Task: estimate the r²SCAN result for AlAsO3 [R-3].
Answer: volume of the conventional unit cell (hexagonal axes, Z = 6) 391.8 Å³

Q: What does GGA-PBEsol give for CsGaSe₃ [Cc, No. 9]?
A: The volume of the conventional unit cell (20 atoms) is 649.6 Å³.